Calculated properties

Ta8Fe (I4/mmm), (110) face, Ta2Fe-terminated, with 3 Ta beneath and, on the other side, terminated by 3 Ta, with 3 Ta beneath | DFT-r2SCAN | surface energy averaged over both terminations: 2.52 J/m^2 | mean tensile surface stress averaged over in-plane directions: 2.5 N/m
HfNbC2 (R-3m), (10-11) face, Hf-terminated, with C beneath and, on the other side, C-terminated, with Nb beneath | DFT-r2SCAN | surface energy averaged over both terminations: 3.34 J/m^2 | mean tensile surface stress averaged over in-plane directions: 0.7 N/m